Simulation summary

Zn4CuPt2 (P2_1/c, No. 14)
functional: r2SCAN
real part of the dielectric function at 633 nm: -8.2
imaginary part of the dielectric constant at a wavelength of 633 nm: 13

Au2La4O (Cmce, No. 64)
functional: r2SCAN
real part of the dielectric function at 633 nm: -5.6
imaginary part of the dielectric constant at a wavelength of 633 nm: 15

ZnPtLaGe2 (P4/nmm, No. 129)
functional: r2SCAN
real part of the dielectric function at 633 nm: 4.1
imaginary part of the dielectric constant at a wavelength of 633 nm: 19

o-RuScSi
functional: r2SCAN
real part of the dielectric function at 633 nm: 5.8
imaginary part of the dielectric constant at a wavelength of 633 nm: 20